{"formula": "Li2CaV2O7", "sg": "Cmcm", "xc": "DFT (r2SCAN)", "magnetic moment per formula unit [μB]": 0.00}
{"formula": "Fr2AgGaF6", "sg": "Fm-3m", "xc": "HSEsol", "magnetic moment per formula unit [μB]": 0.00}
{"formula": "AlTiO3", "sg": "P3m1", "xc": "DFT-PBE", "remark": "another spin order may be lower", "magnetic moment per formula unit [μB]": 0.99}
{"formula": "CsK2Cu3P2", "sg": "R-3m", "xc": "DFT (r2SCAN)", "magnetic moment per formula unit [μB]": 0.00}